DFT results

Na₂AgPdCl₆ (space group P1) / DFT (r2SCAN) / mean Bader charge on sodium atoms: 0.89 e / mean Bader charge on silver atoms: 0.71 e / mean Bader charge on palladium atoms: 0.92 e / mean Bader charge on chlorine atoms: -0.57 e
Ba₂GdO₄ (space group I4/mmm) / DFT (r2SCAN) / mean Bader charge on barium atoms: 1.55 e / mean Bader charge on gadolinium atoms: 2.11 e / mean Bader charge on oxygen atoms: -1.30 e
Mg₄SiS₆ (space group Cc) / DFT (r2SCAN) / mean Bader charge on magnesium atoms: 1.69 e / mean Bader charge on silicon atoms: 2.74 e / mean Bader charge on sulfur atoms: -1.58 e
Tl₃NpI₈ (space group C222) / r2SCAN+U / mean Bader charge on thallium atoms: 0.63 e / mean Bader charge on neptunium atoms: 1.94 e / mean Bader charge on iodine atoms: -0.48 e
Zr2Ti4N3S3 (space group C2/c) / DFT (r2SCAN) / mean Bader charge on zirconium atoms: 1.80 e / mean Bader charge on titanium atoms: 1.57 e / mean Bader charge on nitrogen atoms: -1.94 e / mean Bader charge on sulfur atoms: -1.36 e
HoZnAsO (space group P4/nmm) / DFT (r2SCAN) / mean Bader charge on holmium atoms: 2.10 e / mean Bader charge on zinc atoms: 0.51 e / mean Bader charge on arsenic atoms: -1.21 e / mean Bader charge on oxygen atoms: -1.40 e
Sc₃Au₂Zn (space group P4/mmm) / DFT (r2SCAN) / mean Bader charge on scandium atoms: 1.59 e / mean Bader charge on gold atoms: -1.73 e / mean Bader charge on zinc atoms: -1.31 e
Pb₅CdBr₁₂ (space group C2/m) / r2SCAN+rVV10 / mean Bader charge on lead atoms: 1.19 e / mean Bader charge on cadmium atoms: 1.09 e / mean Bader charge on bromine atoms: -0.59 e
CsRbMgPb (space group Ama2) / DFT (r2SCAN) / mean Bader charge on cesium atoms: 0.64 e / mean Bader charge on rubidium atoms: 0.70 e / mean Bader charge on magnesium atoms: 0.97 e / mean Bader charge on lead atoms: -2.31 e
K₃U₂TiS₆ (space group C2/m) / DFT (r2SCAN) / mean Bader charge on potassium atoms: 0.80 e / mean Bader charge on uranium atoms: 1.98 e / mean Bader charge on titanium atoms: 1.57 e / mean Bader charge on sulfur atoms: -1.32 e
K₈OI₃Br₃ (space group R3̄m) / r2SCAN+rVV10 / mean Bader charge on potassium atoms: 0.82 e / mean Bader charge on oxygen atoms: -1.52 e / mean Bader charge on iodine atoms: -0.82 e / mean Bader charge on bromine atoms: -0.85 e
RbCdBrCl₂ (space group P4/mmm) / r2SCAN+rVV10 / mean Bader charge on rubidium atoms: 0.89 e / mean Bader charge on cadmium atoms: 1.20 e / mean Bader charge on bromine atoms: -0.67 e / mean Bader charge on chlorine atoms: -0.71 e
Ca₂FeIrO₆ (space group P2₁/c) / r2SCAN+U / mean Bader charge on calcium atoms: 1.61 e / mean Bader charge on iron atoms: 1.92 e / mean Bader charge on iridium atoms: 2.02 e / mean Bader charge on oxygen atoms: -1.19 e
MgIr2Si2 (space group P4/nmm) / DFT (r2SCAN) / mean Bader charge on magnesium atoms: 1.66 e / mean Bader charge on iridium atoms: -2.22 e / mean Bader charge on silicon atoms: 1.40 e
Ba5AgAu2 (space group I4/mcm) / DFT (r2SCAN) / mean Bader charge on barium atoms: 0.96 e / mean Bader charge on silver atoms: -1.66 e / mean Bader charge on gold atoms: -1.54 e
NbIr₃ (space group P6₃/mmc) / DFT (r2SCAN) / mean Bader charge on niobium atoms: 1.65 e / mean Bader charge on iridium atoms: -0.55 e
Sr₃Au₄Ga₄ (space group Immm) / DFT (r2SCAN) / mean Bader charge on strontium atoms: 1.43 e / mean Bader charge on gold atoms: -1.21 e / mean Bader charge on gallium atoms: 0.13 e
KLi₂BO₃ (space group Pnma) / DFT (r2SCAN) / mean Bader charge on potassium atoms: 0.85 e / mean Bader charge on lithium atoms: 0.89 e / mean Bader charge on boron atoms: 2.38 e / mean Bader charge on oxygen atoms: -1.67 e
V₂Mo₂Al (space group C2/m) / DFT (r2SCAN) / mean Bader charge on vanadium atoms: 0.51 e / mean Bader charge on molybdenum atoms: -0.80 e / mean Bader charge on aluminum atoms: 0.59 e
Rb₂HgTcCl₆ (space group C2/m) / r2SCAN+rVV10 / mean Bader charge on rubidium atoms: 0.88 e / mean Bader charge on mercury atoms: 0.02 e / mean Bader charge on technetium atoms: 1.72 e / mean Bader charge on chlorine atoms: -0.58 e
Fe₃NiAl₄ (space group P4/mmm) / DFT (r2SCAN) / mean Bader charge on iron atoms: -0.96 e / mean Bader charge on nickel atoms: -2.04 e / mean Bader charge on aluminum atoms: 1.23 e
CsNaCeBr6 (space group P-31c) / r2SCAN+rVV10 / mean Bader charge on cesium atoms: 0.88 e / mean Bader charge on sodium atoms: 0.87 e / mean Bader charge on cerium atoms: 2.07 e / mean Bader charge on bromine atoms: -0.64 e
FePt2Cu (space group R-3m) / DFT (r2SCAN) / mean Bader charge on iron atoms: 0.64 e / mean Bader charge on platinum atoms: -0.47 e / mean Bader charge on copper atoms: 0.29 e
Li4Co3Fe(PO4)4 (space group Pm) / r2SCAN+U / mean Bader charge on lithium atoms: 0.91 e / mean Bader charge on cobalt atoms: 1.48 e / mean Bader charge on iron atoms: 1.53 e / mean Bader charge on phosphorus atoms: 3.86 e / mean Bader charge on oxygen atoms: -1.56 e
Cs₃PmTm₂S₆ (space group C2/m) / r2SCAN+rVV10 / mean Bader charge on cesium atoms: 0.78 e / mean Bader charge on promethium atoms: 1.96 e / mean Bader charge on thulium atoms: 1.99 e / mean Bader charge on sulfur atoms: -1.38 e
LaAg₆Zn₆ (space group Immm) / DFT (r2SCAN) / mean Bader charge on lanthanum atoms: 1.52 e / mean Bader charge on silver atoms: -0.30 e / mean Bader charge on zinc atoms: 0.04 e
C12H13Fe2NO6S2 (space group P-1) / r2SCAN+rVV10 / mean Bader charge on nitrogen atoms: -1.08 e / mean Bader charge on hydrogen atoms: 0.03 e / mean Bader charge on iron atoms: 0.79 e / mean Bader charge on carbon atoms: 0.57 e / mean Bader charge on oxygen atoms: -1.20 e / mean Bader charge on sulfur atoms: -0.27 e
K₃Tl₃CaI₈ (space group R3̄m) / r2SCAN+rVV10 / mean Bader charge on potassium atoms: 0.83 e / mean Bader charge on thallium atoms: 0.60 e / mean Bader charge on calcium atoms: 1.53 e / mean Bader charge on iodine atoms: -0.73 e
Ca3Ni6RuB2 (space group R-3m) / DFT (r2SCAN) / mean Bader charge on calcium atoms: 1.28 e / mean Bader charge on nickel atoms: -0.37 e / mean Bader charge on ruthenium atoms: -0.98 e / mean Bader charge on boron atoms: -0.31 e
MoNiGe (space group Pnma) / DFT (r2SCAN) / mean Bader charge on molybdenum atoms: 0.64 e / mean Bader charge on nickel atoms: -0.29 e / mean Bader charge on germanium atoms: -0.35 e
MnPa₂SeS₄ (space group C2/m) / DFT (r2SCAN) / mean Bader charge on manganese atoms: 1.27 e / mean Bader charge on protactinium atoms: 2.16 e / mean Bader charge on selenium atoms: -1.01 e / mean Bader charge on sulfur atoms: -1.15 e
Ag₅NpCl₁₂ (space group P1̄) / r2SCAN+rVV10 / mean Bader charge on silver atoms: 0.75 e / mean Bader charge on neptunium atoms: 2.30 e / mean Bader charge on chlorine atoms: -0.50 e